First-principles data

## CaB2SiS6 (space group P1)
MACE-MPA-0 (machine-learned potential) results
unit cell volume (Z = 1): 185.9 Å³
volume per atom: 18.59 Å³

## Ru2Ir (space group Immm)
SevenNet-l3i5 (machine-learned potential) results
unit cell volume (Z = 2): 84.77 Å³